Crystal	Symmetry	System	Method	Result	measured
SrMg2(AsO4)2	P-1	calculated at 600 K	r²SCAN	lattice thermal conductivity (a) 2.0 W/(m K); lattice thermal conductivity (b) 1.4 W/(m K); lattice thermal conductivity (c) 1.5 W/(m K)	-
Ge7Si9	Pm	at 600 K	r²SCAN	lattice thermal conductivity 17 W/(m K); isotopically pure lattice thermal conductivity 17 W/(m K); lattice thermal conductivity in 100 nm grains 5.9 W/(m K); lattice thermal diffusivity 8.9 mm²/s; isochoric heat capacity 1.87 MJ/(m³ K); heat capacity weighted anharmonic linewidth percent of frequency 0.82	-
NiIrF6	R-3	calculated at 600 K	r2SCAN+U	lattice thermal conductivity (a) 4.4 W/(m K); lattice thermal conductivity (b) 4.4 W/(m K); lattice thermal conductivity (c) 6.0 W/(m K)	-
Cr	Im-3m	at 300 K	r²SCAN	lattice thermal conductivity 290 W/(m K); isotopically pure lattice thermal conductivity 650 W/(m K); lattice thermal conductivity in 100 nm grains 91 W/(m K); lattice thermal diffusivity 100 mm²/s; isochoric heat capacity 2.86 MJ/(m³ K); heat capacity weighted anharmonic linewidth percent of frequency 0.056	thermal conductivity = 93.9 W/(m K) (bcc)
NiVO3	P-1	calculated at 300 K	r2SCAN+U	lattice thermal conductivity 12 W/(m K); isotopically pure lattice thermal conductivity 12 W/(m K); lattice thermal conductivity in 100 nm grains 7.5 W/(m K); lattice thermal diffusivity 3.9 mm²/s; isochoric heat capacity 3.16 MJ/(m³ K); heat capacity weighted anharmonic linewidth percent of frequency 1.8	-
SrGa2P2	R-3m	calculated at 600 K	r²SCAN	lattice thermal conductivity 5.1 W/(m K); isotopically pure lattice thermal conductivity 5.1 W/(m K); lattice thermal conductivity in 100 nm grains 3.8 W/(m K); lattice thermal diffusivity 2.8 mm²/s; isochoric heat capacity 1.81 MJ/(m³ K); heat capacity weighted anharmonic linewidth percent of frequency 2.4	-
Zn3P2S8	P-4n2	calculated at 600 K	r²SCAN	lattice thermal conductivity (a) 1.9 W/(m K); lattice thermal conductivity (b) 1.9 W/(m K); lattice thermal conductivity (c) 2.6 W/(m K)	-
Ac2O3	P-3m1	calculated at 300 K	r²SCAN	lattice thermal conductivity (a) 3.9 W/(m K); lattice thermal conductivity (b) 3.9 W/(m K); lattice thermal conductivity (c) 3.5 W/(m K)	-
BN	F-43m	calculated at 600 K	r²SCAN	lattice thermal conductivity 430 W/(m K); isotopically pure lattice thermal conductivity 650 W/(m K); lattice thermal conductivity in 100 nm grains 230 W/(m K); lattice thermal diffusivity 86 mm²/s; isochoric heat capacity 4.98 MJ/(m³ K); heat capacity weighted anharmonic linewidth percent of frequency 0.14	-
PbGe(PO4)2	C2/c	calculated at 300 K	r²SCAN	lattice thermal conductivity (a) 1.0 W/(m K); lattice thermal conductivity (b) 2.0 W/(m K); lattice thermal conductivity (c) 1.5 W/(m K)	-
Na4Ag2AsP	Amm2	calculated at 300 K	r²SCAN	lattice thermal conductivity (a) 1.6 W/(m K); lattice thermal conductivity (b) 1.2 W/(m K); lattice thermal conductivity (c) 1.3 W/(m K)	-
CdBeS2	I-42d	calculated at 600 K	r²SCAN	lattice thermal conductivity 3.9 W/(m K); isotopically pure lattice thermal conductivity 4.0 W/(m K); lattice thermal conductivity in 100 nm grains 2.1 W/(m K); lattice thermal diffusivity 1.9 mm²/s; isochoric heat capacity 2.07 MJ/(m³ K); heat capacity weighted anharmonic linewidth percent of frequency 2.9	-